DFT results

With DD-RSH-CAM, we obtain for BeSiO3 in Aem2 a calculated excess of the least direct gap over the band gap by DD-RSH-CAM of 0.18 eV.